Calculated properties

When hexagonal Ni6Ge2Si (P-62m) is calculated with GGA-PBEsol, the lattice constant a is 6.396 Å, the lattice constant c is 2.870 Å, the density is 8.585 g/cm³ and the mean distance to the nearest neighbour is 2.327 Å.
When cubic YMg2Al (F-43m) is calculated with r²SCAN, the mean Bader basin volume (Y) is 20.2 Å³, the mean Bader basin volume (Mg) is 12.7 Å³ and the mean Bader basin volume (Al) is 43.5 Å³.